{"compound": "Ti2TcO6", "space_group": "Pbcn, #60", "method": "r2SCAN", "formation energy [eV/atom]": -2.74}
{"compound": "cubic lithium chloride (100)/hexagonal indium nitride (10-10)", "method": "r²SCAN+rVV10", "work of separation (WoS) [J/m2]": 0.85, "minimum atom–atom distance between film and substrate [Å]": 1.96, "dipole potential step across the interface [eV]": -0.33}